r2SCAN+U gives rhombohedral Li₂MnWO₆ (R3, #146) a net magnetization of 0.00 μB/atom.
DFT-r2SCAN predicts that monoclinic CaGeTe₂ (Pm, #6) has a net magnetization of 0.00 μB/atom.
DFT-r2SCAN predicts that HgAu2In4Te8 (P-42m) has a net magnetization of 0.00 μB/atom.
DFT-PBEsol gives hexagonal Sc₃NbAs₄ (P6₃/mmc, #194) a net magnetization of 0.00 μB/atom.
DFT-r2SCAN gives cubic ZrMoFe₄ (F4̄3m, #216) a net magnetization of 1.62 μB/atom.
BEEF-vdW predicts that a (110)-oriented film of Fe₄IrAl₅ (thickness ≈ 8 Å, In substituted for the outermost Al) has a net magnetization of 0.79 μB/atom.
DFT-r2SCAN predicts that tetragonal VPt₅Ge (P4/mmm, #123) has a net magnetization of 0.19 μB/atom.
r2SCAN+U predicts that cubic V₂SiO₄ (Fd3̄m, #227) has a net magnetization of 0.00 μB/atom.
DFT-r2SCAN gives orthorhombic Co₅Ga₆ (Immm, #71) a net magnetization of 0.00 μB/atom.
r2SCAN+rVV10 gives orthorhombic FeAlVO₄ (Imma, #74) a net magnetization of 0.29 μB/atom.
DFT-r2SCAN predicts that the (001) surface of TlFeBr3 (Pnma) (15.1 Å film) has a net magnetization of 0.80 μB/atom.
DFT-r2SCAN gives MnFe4Pd15 (P4/mmm) a net magnetization of 1.13 μB/atom.
DFT-r2SCAN gives tetragonal HfCoNiSi₂ (I4̄m2, #119) a net magnetization of 0.00 μB/atom.
DFT-r2SCAN predicts that the (11-20) surface of Co2NiCu (R3m) (7.4 Å film) has a net magnetization of 1.10 μB/atom.
DFT-r2SCAN gives LiB2C2 (Pnnm) a net magnetization of 0.00 μB/atom.
DFT-r2SCAN predicts that tetragonal Ag₃Sb₃Te₂ (P4/mmm, #123) has a net magnetization of 0.00 μB/atom.
DFT-r2SCAN predicts that monoclinic Ti₃Te (P2₁/m, #11) has a net magnetization of 0.00 μB/atom.
r2SCAN+U gives Mg2Fe3O8 (C2/m) a net magnetization of 0.15 μB/atom.
r2SCAN+rVV10 gives C8H20Cl2CoN4O4 (P-1) a net magnetization of 0.08 μB/atom.
DFT-r2SCAN predicts that Ce2Co3Ge5 (Ibam) has a net magnetization of 0.01 μB/atom.
optPBE-vdW predicts that cubic Cr₄AgZnSe₈ (F4̄3m, #216) has a net magnetization of 0.79 μB/atom.
r2SCAN+U gives Ni(NO3)2 (P21/c) a net magnetization of 0.00 μB/atom.
DFT-r2SCAN predicts that monoclinic CaCdVO₃Te (P2₁, #4) (remark: the magnetic order is undecided) has a net magnetization of 0.07 μB/atom.
DFT-r2SCAN gives orthorhombic Ga₅Ge₂ (Pbca, #61) a net magnetization of 0.00 μB/atom.